First-principles data

Crystal  Space group  Method  Remark  Result
orthorhombic Ag8SiS6  -  LAK  -  unit cell volume 1296 Å³; number of formula units Z 4
Pd6InBi11  Cm  r²SCAN  -  unit cell volume 912.2 Å³; number of formula units Z 2; volume per atom 25.34 Å³
rhombohedral arsenious oxide (As4O6)  R3c  HSE06+D3  -  unit cell volume (hexagonal axes) 1026 Å³; number of formula units Z 6; volume per atom 17.10 Å³
monoclinic Ge2SeTe  Pm  r2SCAN+rVV10  -  volume of the unit cell (8 atoms) 215.2 Å³
SrOsO5  Pbcm  r2SCAN+rVV10  -  conventional cell volume 401.5 Å³; number of formula units Z 4; volume per atom 14.34 Å³
monoclinic ZrTeSe  Cm  vdW-DF3-opt2  -  unit cell volume (Z = 4) 288.9 Å³; volume per atom 24.08 Å³
Pd8In2Al  Immm  r²SCAN  -  conventional cell volume 354.4 Å³; number of atoms in the cell 22
cubic In3GaSb4  P-43m  rev-vdW-DF2  -  unit cell volume (8 atoms) 279.7 Å³
tetragonal cadmium indium selenide (CdIn2Se4)  I-42m  HSEsol  -  volume of the conventional unit cell 392.1 Å³; number of atoms in the cell 14
BaSr2CaTe4  Cmmm  GGA-PBEsol  -  volume of the unit cell (16 atoms) 579.9 Å³
orthorhombic SnMoO5  Pmc21  r2SCAN+SOC  -  conventional cell volume (Z = 2) 223.3 Å³
AlTeBr7  P213  r2SCAN+D4  -  cell volume V (Z = 4) 1356 Å³; volume per atom 37.66 Å³
orthorhombic VPd3  Fmmm  HSE03  doubtful  unit cell volume 239.7 Å³; number of atoms in the cell 16; volume per atom 14.98 Å³
triclinic YbZn26OS26  P1  r²SCAN  -  volume of the conventional unit cell (Z = 1) 1054 Å³
orthorhombic VRu2Zn  Immm  GGA-PBEsol  -  cell volume V (Z = 2) 104.5 Å³
K3Ag  Fm-3m  r²SCAN  -  cell volume (Z = 4) 710.6 Å³; volume per atom 44.41 Å³
monoclinic hafnium trisulphide (HfS3)  P21/m  r2SCAN+D3(BJ)  -  volume of the conventional unit cell 161.8 Å³; number of formula units Z 2
PdAg2  C2/m  SevenNet-0 (machine-learned potential)  -  unit cell volume 204.7 Å³; number of formula units Z 4
orthorhombic RbNaAl2(CN2)4  P21212  r2SCANh  -  unit cell volume 765.4 Å³; number of formula units Z 4; volume per atom 11.96 Å³
orthorhombic trinickel boride (Ni3B)  Pnma  r2SCAN+D3  -  cell volume V (Z = 4) 144.3 Å³
Na2MgHgSn2  P4/mmm  r2SCAN+rVV10  -  volume of the conventional unit cell 144.8 Å³; number of formula units Z 1
trigonal Li2Ta2Se3S  P3m1  LDA  -  cell volume V 131.6 Å³; number of atoms in the cell 8; volume per atom 16.45 Å³
trigonal NaMgSnCl6  P-31c  r2SCAN+rVV10  -  unit cell volume 446.2 Å³; number of formula units Z 2; volume per atom 24.79 Å³
hexagonal NbTaAl  P63/mmc  r²SCAN  -  unit cell volume 102.4 Å³; number of atoms in the cell 6
orthorhombic InAlS2  Ima2  r²SCAN  -  cell volume V 383.3 Å³; number of formula units Z 4
monoclinic MgSnSi2O7  C2  r²SCAN  -  volume of the unit cell (22 atoms) 247.5 Å³
Cu3Cr2F17  C2/m  r2SCAN+rVV10  -  unit cell volume 505.1 Å³; number of atoms in the cell 44
VPt3  Pm-3m  SOGGA  -  volume of the conventional unit cell 57.27 Å³; number of formula units Z 1; volume per atom 14.32 Å³
vacancy-ordered double perovskite Cs2GeCl6  Fm-3m  GGA-PBE  -  conventional cell volume 1185 Å³; number of atoms in the cell 36
orthorhombic Pt5Pd  Cmmm  EAM (force field)  -  unit cell volume (Z = 2) 179.5 Å³; volume per atom 14.96 Å³
rhombohedral Pt2CuAg  R3m  r²SCAN  -  conventional cell volume (hexagonal axes) 178.2 Å³; number of atoms in the cell 12
rhombohedral ZrNbMoC2  R3m  LDA  -  unit cell volume (hexagonal axes, 15 atoms) 189.8 Å³; volume per atom 12.65 Å³